Computed values

1. monoclinic Ba₂Sr₂Ga₃ (C2/m): DFT-r2SCAN optical dielectric constant (real part, 633 nm) -4.8, ε2 at 633 nm 12